First-principles data

When LiInSnO4 [No. 74] is calculated with r2SCAN+rVV10, the net magnetization is 0.00 μ_B/atom.